## La5Si3 (P63/mcm)
DFT (r2SCAN) results
conventional cell volume (16 atoms): 482.9 Å³